Simulation summary

TiNbB3 (Cmcm) | DFT-r2SCAN | elastic constant (C44) 244 GPa | elastic constant (C55) 255 GPa | elastic constant (C66) 245 GPa
Ba4InIrO8 (Cmmm) | DFT-r2SCAN | elastic constant (C11) 172 GPa | elastic constant (C12) 68.1 GPa | elastic constant (C13) 71.3 GPa | elastic constant (C22) 187 GPa | elastic constant (C23) 66.8 GPa | elastic constant (C33) 167 GPa
Sr2RhGa3 (P63/mmc) | DFT-r2SCAN | elastic constant (C11) 87.3 GPa | elastic constant (C12) 23.6 GPa | elastic constant (C13) 44.7 GPa | elastic constant (C33) 154 GPa | elastic constant (C44) 47.3 GPa
CrAu5 (C2/m) | DFT-r2SCAN | elastic constant (C11) 198 GPa | elastic constant (C12) 126 GPa | elastic constant (C13) 111 GPa | elastic constant (C22) 187 GPa | elastic constant (C23) 121 GPa | elastic constant (C33) 200 GPa
K4Eu2UGe4O16 (P-1) | DFT-r2SCAN | elastic constant (C44) 32.0 GPa | elastic constant (C55) 27.8 GPa | elastic constant (C66) 37.3 GPa | elastic constant (C14) -2.9 GPa | elastic constant (C15) 5.0 GPa | elastic constant (C16) 0.2 GPa
Sr2Cu2SeSF2 (P4mm) | DFT-r2SCAN | elastic constant (C11) 137 GPa | elastic constant (C12) 31.2 GPa | elastic constant (C13) 51.0 GPa | elastic constant (C33) 94.2 GPa | elastic constant (C44) 37.0 GPa | elastic constant (C66) 24.2 GPa
PtAuBi2 (P-3m1) | r2SCAN+rVV10 | elastic constant (C11) 125 GPa | elastic constant (C12) 91.0 GPa | elastic constant (C13) 77.1 GPa | elastic constant (C33) 159 GPa | elastic constant (C44) 22.7 GPa | elastic constant (C14) 5.2 GPa
Mg3Zn2 (Immm) | DFT-r2SCAN | elastic constant (C44) 23.5 GPa | elastic constant (C55) 31.2 GPa | elastic constant (C66) 38.6 GPa
MnGa (C2/m) | DFT-r2SCAN | elastic constant (C46) -4.8 GPa
Ti4V2O9 (Cc) | r2SCAN+U | elastic constant (C44) 91.0 GPa | elastic constant (C55) 90.1 GPa | elastic constant (C66) 73.4 GPa | elastic constant (C15) -3.4 GPa | elastic constant (C25) 16.9 GPa | elastic constant (C35) 11.4 GPa
Hf2FeCo2IrAl2 (P-4m2) | DFT-r2SCAN | elastic constant (C11) 302 GPa | elastic constant (C12) 85.2 GPa | elastic constant (C13) 125 GPa | elastic constant (C33) 274 GPa | elastic constant (C44) 113 GPa | elastic constant (C66) 82.4 GPa
NiGa2S4 (P-3m1) | r2SCAN+rVV10 | elastic constant (C11) 135 GPa | elastic constant (C12) 39.9 GPa | elastic constant (C13) 14.6 GPa | elastic constant (C33) 54.8 GPa | elastic constant (C44) 13.7 GPa | elastic constant (C14) -0.1 GPa
KLiPbS2 (C2/m) | r2SCAN+rVV10 (remark: elastically unstable) | elastic constant (C11) 27.2 GPa | elastic constant (C12) 13.7 GPa | elastic constant (C13) 4.2 GPa | elastic constant (C22) 50.7 GPa | elastic constant (C23) 16.1 GPa | elastic constant (C33) 41.4 GPa
LaInO3 (Imma) | DFT-r2SCAN | elastic constant (C44) 56.3 GPa | elastic constant (C55) 44.9 GPa | elastic constant (C66) 46.6 GPa
Ba3Ir4Sn4 (I-43m) | DFT-r2SCAN | elastic constant (C11) 146 GPa | elastic constant (C12) 66.3 GPa | elastic constant (C44) 43.5 GPa
SnTaO3 (C2) | DFT-r2SCAN | elastic constant (C44) 20.9 GPa | elastic constant (C55) 20.1 GPa | elastic constant (C66) 33.7 GPa | elastic constant (C15) -3.4 GPa | elastic constant (C25) -1.0 GPa | elastic constant (C35) -4.3 GPa
Y3IrAl3SnSi (P-6) | DFT-r2SCAN | elastic constant (C11) 161 GPa | elastic constant (C12) 49.9 GPa | elastic constant (C13) 64.8 GPa | elastic constant (C33) 201 GPa | elastic constant (C44) 94.9 GPa
SrTcO3 (Pm-3m) | DFT-r2SCAN | elastic constant (C11) 359 GPa | elastic constant (C12) 107 GPa | elastic constant (C44) 79.7 GPa
K2Pt(CN)4I2 (P21/c) | DFT-r2SCAN | elastic constant (C44) 9.2 GPa | elastic constant (C55) 10.9 GPa | elastic constant (C66) 7.9 GPa | elastic constant (C15) -2.9 GPa | elastic constant (C25) 1.9 GPa | elastic constant (C35) 3.8 GPa
Sr3IrO6 (P21/c) | DFT-r2SCAN | elastic constant (C11) 168 GPa | elastic constant (C12) 107 GPa | elastic constant (C13) 71.3 GPa | elastic constant (C22) 181 GPa | elastic constant (C23) 64.5 GPa | elastic constant (C33) 203 GPa
Sc4SiCBi (Cmcm) | DFT-r2SCAN | elastic constant (C11) 173 GPa | elastic constant (C12) 35.3 GPa | elastic constant (C13) 52.8 GPa | elastic constant (C22) 187 GPa | elastic constant (C23) 36.9 GPa | elastic constant (C33) 172 GPa
ordered Ba0.5Sr2.5Bi2 (C2/m) | r2SCAN+rVV10 | elastic constant (C11) 34.1 GPa | elastic constant (C12) 24.2 GPa | elastic constant (C13) 9.1 GPa | elastic constant (C22) 55.6 GPa | elastic constant (C23) 17.8 GPa | elastic constant (C33) 66.8 GPa
KFeAs2O7 (P-1) | r2SCAN+U | elastic constant (C24) -0.9 GPa | elastic constant (C25) 0.6 GPa | elastic constant (C26) -2.7 GPa | elastic constant (C34) 3.5 GPa | elastic constant (C35) 7.8 GPa | elastic constant (C36) -9.2 GPa
CdCN3H6I3 (Cc) | r2SCAN+rVV10 | elastic constant (C44) 4.3 GPa | elastic constant (C55) 2.8 GPa | elastic constant (C66) 5.2 GPa | elastic constant (C15) 0.5 GPa | elastic constant (C25) -1.3 GPa | elastic constant (C35) -2.9 GPa
Pt2NiGe (Fmmm) | DFT-r2SCAN | elastic constant (C44) 98.7 GPa | elastic constant (C55) 52.8 GPa | elastic constant (C66) 67.4 GPa
Te2SO4F6 (P212121) | DFT-r2SCAN | elastic constant (C44) 8.9 GPa | elastic constant (C55) 7.2 GPa | elastic constant (C66) 6.5 GPa
Sc6ReO12 (R-3) | DFT-r2SCAN | elastic constant (C15) 18.1 GPa
MgAg3Zn2 (Cmmm) | DFT-r2SCAN | elastic constant (C44) 66.6 GPa | elastic constant (C55) 57.6 GPa | elastic constant (C66) 13.3 GPa
Sr2Mn2SnO8 (C2/m) | r2SCAN+U | elastic constant (C11) 185 GPa | elastic constant (C12) 62.3 GPa | elastic constant (C13) 102 GPa | elastic constant (C22) 208 GPa | elastic constant (C23) 98.9 GPa | elastic constant (C33) 256 GPa
MgZrTi2 (P4mm) | DFT-r2SCAN | elastic constant (C11) 162 GPa | elastic constant (C12) 28.1 GPa | elastic constant (C13) 55.6 GPa | elastic constant (C33) 111 GPa | elastic constant (C44) 57.4 GPa | elastic constant (C66) 21.8 GPa
InSnSe3 (P-31m) | r2SCAN+rVV10 | elastic constant (C11) 92.0 GPa | elastic constant (C12) 32.1 GPa | elastic constant (C13) 10.0 GPa | elastic constant (C33) 30.3 GPa | elastic constant (C44) 3.0 GPa | elastic constant (C15) 2.4 GPa
Sb2O5 (Cmmm) | DFT-r2SCAN | elastic constant (C44) 70.2 GPa | elastic constant (C55) 67.5 GPa | elastic constant (C66) 26.6 GPa